| Formula | Space group | Method | Vibrational entropy (50 K) [J/(mol K)] | Vibrational entropy (100 K) [J/(mol K)] | Vibrational entropy (200 K) [J/(mol K)] | Vibrational entropy (298 K) [J/(mol K)] | Vibrational entropy (600 K) [J/(mol K)] | Vibrational entropy (1000 K) [J/(mol K)] |
|---|---|---|---|---|---|---|---|---|
| Al<sub>4</sub>CON<sub>2</sub> | I-42m, tetragonal | r²SCAN | 1.6 | 9.6 | 46.4 | 88.0 | 195.2 | 288.8 |